Simulation summary

Formula  Space group  Method  Result
tetragonal RhO2  I4_1/amd  DFT (PBE)  cell volume V (Z = 4) 147.0 Å³
orthorhombic Cd2HgF6  Immm  DFT (PBEsol)  cell volume V (18 atoms) 242.5 Å³; volume per atom 13.47 Å³
triclinic BaZnP2O7  P-1  DFT (PBE)  cell volume V (22 atoms) 304.3 Å³; volume per atom 13.83 Å³
orthorhombic La4Zn4SiGe3  Imm2  r2SCAN meta-GGA  cell volume V 551.6 Å³; number of formula units Z 2
hexagonal CeSeH  P6_3/mmc  DFT-LDA  cell volume V 102.4 Å³; number of atoms in the cell 6; volume per atom 17.07 Å³
Ir7Rh2  P-31m  AM05  cell volume V 124.7 Å³; number of atoms in the cell 9
orthorhombic Na2CrO2  Immm  DFT (PBEsol)  cell volume V 134.2 Å³; number of formula units Z 2; volume per atom 13.42 Å³
tetragonal Ti3Ni2Ga  P4/mmm  HISS  cell volume V 84.25 Å³; number of formula units Z 1
Ti8C5  R-3m  SevenNet-l3i5 (machine-learned potential)  cell volume V (hexagonal axes, Z = 3) 486.2 Å³; volume per atom 12.47 Å³
orthorhombic CuCrTeO6  Pnn2  r2SCAN+U  cell volume V (Z = 2) 185.4 Å³
monoclinic Sc2TaC2  C2/c  r2SCAN meta-GGA  cell volume V (Z = 4) 291.3 Å³
orthorhombic BaO4Br2  Ccce  r2SCAN+D3(BJ)-ATM  cell volume V (28 atoms) 527.4 Å³
tetragonal Ba2Mg4Cu2ZnCd  P4mm  r2SCAN+rVV10  cell volume V 505.9 Å³; number of formula units Z 2; volume per atom 25.30 Å³
orthorhombic ThCo2Ni3  Cmmm  r2SCAN meta-GGA  cell volume V (12 atoms) 166.9 Å³
Sn2Pb5Si  R3m  r2SCAN meta-GGA  cell volume V (hexagonal axes, 24 atoms) 894.6 Å³
rhombohedral Pt4Ge4Te3S  R3  PET-MAD-S 1.6 (machine-learned potential)  cell volume V (hexagonal axes) 719.7 Å³; number of formula units Z 3